Simulation summary

Task: estimate the r2SCAN result for Cu3Ge18O32 in Cm, no. 8 (wavelength: 555, thickness: 200).
Answer: colour coordinate b* -1, CIELAB chroma C*ab 6, flat-surface solar absorptance 78 %, light transmittance τv of a layer of thickness 200 nm under daylight illumination 6 %, width of the photon-energy range with indefinite permittivity 0.00 eV and absolute reflectance anisotropy between polarizations at 555 nm 14 points

Q: What does r2SCAN+rVV10 give for HgMg2S3 in Cc, no. 9?
A: The shear modulus is 18 GPa and the Young's modulus is 49 GPa.

Q: What does r2SCAN give for Al5Si in P4/mmm, no. 123?
A: The bulk modulus K is 93 GPa.

Q: What does HSE06 give for Zn3Ca4F14 in P-62m, no. 189?
A: The calculated bandgap is 7.51 eV.

Q: What does HSE06 give for CrNiNa2F7 in Imma, no. 74?
A: The optical dielectric constant is 2.14, the refractive index is 1.46, the n_max − n_min is 0.019, the reflectivity below the band gap is 0.035 and the electronic polarizability volume is 8.90 Å³ per formula unit.

Q: What does r2SCAN give for Nb2Ti3B6 in Cmmm, no. 65?
A: The E_form is -0.94 eV/atom.

Q: What does r2SCAN+U, scaled to measurement give for LaPbCaOF5 in P3m1, no. 156 (ion: Mn2+)?
A: The photoluminescence (PL) emission energy of divalent manganese from r2SCAN with a Hubbard U correction is 2.37 eV.

Task: estimate the r2SCAN result for ErSeO3F in P21/c, no. 14.
Answer: C44 46.5 GPa, C55 36.1 GPa, C66 46.3 GPa, C15 -8.7 GPa, C25 -13.8 GPa and C35 -12.1 GPa